First-principles data

Crystal  Space group  Theory  Lowest optical phonon frequency at Γ (imaginary shown as negative) [cm-1]
BaScSiF  P4/nmm  PET-MAD-S 1.6 (machine-learned potential)  63.96
RbZnAs  P-6m2  DFT (LDA)  84.58